At the HSE06 level, Cu2CdGeTe4 (space group Ama2, No. 40) shows a calculated bandgap of 0.4 eV.
According to HSE06, Sc6As2S (space group C2/m) has a mean density of states in a window of roughly ±0.2 eV centred on EF of 0.666 states/eV per atom.
According to PBEsol, TiPdNiAl (space group F-43m) (remark: without LO-TO splitting) has a highest Γ-point phonon frequency of 296 cm-1.
At the r2SCAN level, Y(SeO3)Br (space group Pnma, No. 62) shows a r2SCAN Eg w/o SOC of 4.60 eV.